First-principles data

DFT (r2SCAN) gives MoSi2-type Ti2Zn (I4/mmm) a Drude plasma frequency in the a direction of 4.1 eV and an ω$_{p}$ (E ∥ c) of 3.5 eV.